First-principles data

LaAt3 in Cmcm | r²SCAN+rVV10 | monolayer thickness t (top to bottom atomic plane): 5.08 angstrom | interlayer distance in the bulk crystal: 7.25 angstrom | closest atomic contact between neighboring layers: 4.35 angstrom
AgMg3Cl8 in C2/m | r²SCAN+rVV10 | monolayer thickness t (top to bottom atomic plane): 2.90 angstrom | interlayer distance in the bulk crystal: 5.81 angstrom | closest atomic contact between neighboring layers: 3.64 angstrom
TlCaTeI in R3m | r²SCAN+rVV10 | monolayer thickness t (top to bottom atomic plane): 5.48 angstrom | relaxation strain of the exfoliated layer: -0.7 % | interlayer distance in the bulk crystal: 8.44 angstrom | closest atomic contact between neighboring layers: 3.88 angstrom
Mg2SCl2 in P-3m1 | r²SCAN+rVV10 | monolayer thickness t (top to bottom atomic plane): 5.73 angstrom | relaxation strain of the exfoliated layer: 0.0 % | interlayer distance in the bulk crystal: 8.81 angstrom | closest atomic contact between neighboring layers: 3.74 angstrom
Ce2NI3 in C2/m | r²SCAN+rVV10 | monolayer thickness t (top to bottom atomic plane): 6.47 angstrom | interlayer distance in the bulk crystal: 8.91 angstrom | closest atomic contact between neighboring layers: 3.97 angstrom
La4Ir2Te in R-3m | r²SCAN+rVV10 | monolayer thickness t (top to bottom atomic plane): 10.50 angstrom | relaxation strain of the exfoliated layer: 0.0 % | interlayer distance in the bulk crystal: 13.93 angstrom | closest atomic contact between neighboring layers: 4.21 angstrom
C2H3CuN4S in P2_1/c | r²SCAN+rVV10 | monolayer thickness t (top to bottom atomic plane): 7.45 angstrom | interlayer distance in the bulk crystal: 6.68 angstrom | closest atomic contact between neighboring layers: 2.66 angstrom
Ba3InN in P-1 | r²SCAN+rVV10 | monolayer thickness t (top to bottom atomic plane): 3.65 angstrom | interlayer distance in the bulk crystal: 6.48 angstrom | closest atomic contact between neighboring layers: 3.93 angstrom